Calculated properties

C49 HfSi2 (Cmcm); r²SCAN, harmonic; ratio of the lowest phonon gap's upper edge to its lower (1 if there is no gap) by r2SCAN: 1.17; zero-point energy by r2SCAN: 45.8 meV per atom; vibrational entropy at 298 K by r2SCAN: 74.7 J/(mol K)
LuNiGa₄ (Cmcm), element: Ni; r²SCAN, harmonic; ratio of the lowest phonon gap's upper edge to its lower (1 if there is no gap) by r2SCAN: 1; zero-point energy by r2SCAN: 27.2 meV per atom; vibrational entropy at 298 K by r2SCAN: 221.4 J/(mol K); mean frequency of Ni's vibrations by r2SCAN: 197 cm⁻¹; mean force constant of Ni by r2SCAN: 149 N/m; root-mean-square displacement of Ni along one axis at 0 K by r2SCAN: 0.042 Å